Simulation summary

Mg<sub>8</sub>Zn [I4/mmm] by r²SCAN => field gradient Vzz (Zn) -0.54 ×10²¹ V/m², field gradient's asymmetry (Zn) 0.00, quadrupole coupling size (Zn) 1.60 MHz, highest NQR line (Zn) 0.479 MHz
AlSiS [R-3m] by r²SCAN+rVV10 => field gradient Vzz (S) -7.22 ×10²¹ V/m², field gradient's asymmetry (S) 0.00, quadrupole coupling size (S) 12.1 MHz, highest NQR line (S) 6.05 MHz
Ag<sub>2</sub>Au<sub>3</sub>Ge [P2<sub>1</sub>/m] by r²SCAN => field gradient Vzz (Ge) 4.26 ×10²¹ V/m², field gradient's asymmetry (Ge) 0.13, quadrupole coupling size (Ge) 20.2 MHz, highest NQR line (Ge) 3.36 MHz
La<sub>2</sub>Ir<sub>2</sub>In [P4/mbm] by r²SCAN => field gradient Vzz (La) -11.1 ×10²¹ V/m², quadrupole coupling size (La) 55.2 MHz, highest NQR line (La) 11.7 MHz, field gradient Vzz (In) 4.64 ×10²¹ V/m², field gradient's asymmetry (In) 0.00
Y<sub>2</sub>FeGaC [P4/mmm] by r²SCAN => field gradient Vzz (Y) -15.3 ×10²¹ V/m², field gradient's asymmetry (Y) 0.28, field gradient Vzz (Fe) -11.2 ×10²¹ V/m², field gradient's asymmetry (Fe) 0.12, field gradient Vzz (Ga) -0.79 ×10²¹ V/m², field gradient's asymmetry (Ga) 0.56
Y4RhCu2Zn [R-3m] by r²SCAN => field gradient Vzz (Zn) -1.36 ×10²¹ V/m², field gradient's asymmetry (Zn) 0.00, quadrupole coupling size (Zn) 4.01 MHz, highest NQR line (Zn) 1.20 MHz
BaBi<sub>3</sub>Sb [P-1] by r²SCAN+rVV10 => field gradient Vzz (Ba) -5.33 ×10²¹ V/m², field gradient's asymmetry (Ba) 0.75, quadrupole coupling size (Ba) 30.4 MHz, highest NQR line (Ba) 16.6 MHz, field gradient Vzz (Sb) -38.6 ×10²¹ V/m², field gradient's asymmetry (Sb) 0.35
PbCdS<sub>2</sub> [R-3m] by r²SCAN => field gradient Vzz (Pb) -1.14 ×10²¹ V/m², field gradient's asymmetry (Pb) 0.00, field gradient Vzz (Cd) 1.60 ×10²¹ V/m², field gradient's asymmetry (Cd) 0.00, field gradient Vzz (S) 0.23 ×10²¹ V/m², field gradient's asymmetry (S) 0.00
NbMnB<sub>4</sub> [P6/mmm] by r²SCAN => field gradient Vzz (Nb) 4.75 ×10²¹ V/m², field gradient's asymmetry (Nb) 0.00, quadrupole coupling size (Nb) 36.7 MHz, highest NQR line (Nb) 6.12 MHz, field gradient Vzz (Mn) 2.15 ×10²¹ V/m², field gradient's asymmetry (Mn) 0.00
K<sub>2</sub>LaPuS<sub>4</sub> [P2/m] by r²SCAN+rVV10 => field gradient Vzz (La) 6.36 ×10²¹ V/m², field gradient's asymmetry (La) 0.19, quadrupole coupling size (La) 31.7 MHz, highest NQR line (La) 6.76 MHz
CaNbRu<sub>2</sub> [P4/mmm] by r²SCAN => field gradient Vzz (Ca) -1.53 ×10²¹ V/m², field gradient's asymmetry (Ca) 0.00, quadrupole coupling size (Ca) 1.50 MHz, highest NQR line (Ca) 0.322 MHz, field gradient Vzz (Nb) 1.94 ×10²¹ V/m², field gradient's asymmetry (Nb) 0.00
K<sub>2</sub>MgPu<sub>2</sub>Se<sub>6</sub> [C2/m] by r²SCAN+rVV10 => field gradient Vzz (K) -1.49 ×10²¹ V/m², field gradient's asymmetry (K) 0.01, quadrupole coupling size (K) 2.18 MHz, highest NQR line (K) 1.09 MHz, field gradient Vzz (Mg) -0.24 ×10²¹ V/m², field gradient's asymmetry (Mg) 0.12
C<sub>8</sub>H<sub>5</sub>ClN<sub>4</sub> [P-1] by r²SCAN+rVV10 => field gradient Vzz (Cl) 34.6 ×10²¹ V/m², field gradient's asymmetry (Cl) 0.25, quadrupole coupling size (Cl) 68.4 MHz, highest NQR line (Cl) 34.6 MHz
Mn<sub>5</sub>Ru<sub>6</sub>Si [Immm] by r²SCAN => field gradient Vzz (Si) -0.02 ×10²¹ V/m²
Fr<sub>2</sub>RbPbF<sub>6</sub> [Fm-3m] by r²SCAN => field gradient Vzz (Fr) 0.029 ×10²¹ V/m², field gradient's asymmetry (Fr) 0.00, field gradient Vzz (Rb) 0.097 ×10²¹ V/m², field gradient's asymmetry (Rb) 0.00, quadrupole coupling size (Rb) 0.312 MHz, highest NQR line (Rb) 0.156 MHz
AcOsAl<sub>4</sub>Si<sub>2</sub> [P4/mmm] by r²SCAN => field gradient Vzz (Ac) 13.6 ×10²¹ V/m², field gradient's asymmetry (Ac) 0.00, field gradient Vzz (Al) 3.34 ×10²¹ V/m², field gradient's asymmetry (Al) 0.89, quadrupole coupling size (Al) 11.8 MHz, highest NQR line (Al) 3.19 MHz